Simulation summary

Co₃Ni₄Pd [R-3m], double counting: fixed, bands: r2scan, kelvin: 600
functional: r2SCAN+DMFT at 600 K with a fixed double counting
percentage of magnetic-ion-derived states at the poorer edge of the DMFT gap E_g, reported as 0 if E_g is zero or set by a wide band: 0.00 %

Au₂Cu₂SnSb [R3m]
functional: r2SCAN
formation energy from the elements: 0.09 eV per atom